Simulation summary

Mn2FeTe3 [R-3c] by PET-OMat-S (machine-learned potential) → volume of the unit cell (hexagonal axes) 777.4 Å³, number of formula units Z 6
Zr3CN2 [C2/c] by DFT-r2SCAN → volume of the conventional unit cell 297.6 Å³, number of atoms in the cell 24, volume per atom 12.40 Å³
cubic perovskite KYbF$_{3}$ [No. 221] by DFT-r2SCAN → cell volume V 80.91 Å³, number of atoms in the cell 5
B2 NiGa by LAK → unit cell volume (2 atoms) 24.98 Å³, volume per atom 12.49 Å³
Mg$_{4}$Ag$_{2}$Au$_{4}$InGa [No. 10] by DFT-r2SCAN → volume of the unit cell 214.2 Å³, number of formula units Z 1
MgZn$_{3}$S$_{3}$Se [No. 156] by DFT (LDA) → cell volume V (8 atoms) 162.9 Å³
RuIrNiAl intermetallic [No. 160] by optB88-vdW → unit cell volume (hexagonal axes) 328.9 Å³, number of formula units Z 6, volume per atom 13.71 Å³
CdHgZnSe$_{3}$ (cadmium mercury zinc selenide) [No. 44] by MACE-MPA-0 (machine-learned potential) → unit cell volume (12 atoms) 337.9 Å³
Au$_{3}$Cu$_{8}$ intermetallic [No. 12] by DFT-r2SCAN → cell volume 290.3 Å³, number of formula units Z 2
SrCaO$_{2}$ (strontium calcium oxide) [No. 166] by DFT-r2SCAN → conventional cell volume (hexagonal axes) 185.2 Å³, number of formula units Z 3
V3PdN [Pm-3m] by DFT (LDA) → unit cell volume (5 atoms) 57.85 Å³
BaAl(BO$_{3}$)F$_{2}$ [No. 190] by DFT-r2SCAN → unit cell volume (Z = 2) 193.8 Å³, volume per atom 12.11 Å³
Bi$_{2}$ZnVO$_{6}$ (bismuth zinc vanadium oxide) [No. 8] by r2SCAN+U → cell volume V (20 atoms) 270.2 Å³, volume per atom 13.51 Å³
Zr$_{2}$ZnN (zirconium zinc nitride) [No. 166] by r2SCAN+D3(BJ)-ATM → cell volume V (hexagonal axes, Z = 3) 191.0 Å³, volume per atom 15.92 Å³
Sr$_{4}$CuMn$_{2}$O$_{9}$ (strontium copper manganese oxide) [No. 1] by r2SCAN+U+rVV10 → unit cell volume (48 atoms) 616.3 Å³
CsO$_{4}$Br [No. 216] by DFT-HSE06 → conventional cell volume 569.8 Å³, number of formula units Z 4
Ta$_{3}$AgAu intermetallic [No. 107] by DFT-HSE06 → unit cell volume (Z = 2) 175.5 Å³, volume per atom 17.55 Å³
hexagonal ZnS by TPSS → unit cell volume 80.18 Å³, number of formula units Z 2
L12 Ni$_{3}$Pt [No. 221] by PET-OMat-S (machine-learned potential) → unit cell volume 48.44 Å³, number of atoms in the cell 4
CsLi3Cl4 [Cmmm] by DFT-r2SCAN → unit cell volume 379.8 Å³, number of formula units Z 2
TiWRu$_{2}$ intermetallic [No. 123] by MACE-MPA-0 (machine-learned potential) → cell volume V 58.09 Å³, number of formula units Z 1
BaYCu$_{2}$Pb$_{2}$ intermetallic [No. 164] by DFT-PBEsol → conventional cell volume (Z = 1) 152.5 Å³, volume per atom 25.42 Å³
CaMgO$_{2}$ (calcium magnesium oxide) [No. 129] by DFT-PBEsol → cell volume V (Z = 2) 101.2 Å³
ScPd$_{2}$Ga$_{4}$ intermetallic [No. 166] by DFT-r2SCAN → unit-cell volume (hexagonal axes) 349.8 Å³, number of formula units Z 3